Simulation summary

monoclinic Al5Ga2Sc4 (P2/m); r²SCAN; unscreened Drude ħω_p 3.59 eV; smallest principal value of unscreened ħω_p 3.09 eV; lowest bulk plasmon energy 14.78 eV; solar absorptance αs (opaque) 42 %; daylight transmission at 10 nm thickness 22 %; hyperbolic spectral bandwidth Δ(ħω) 0.00 eV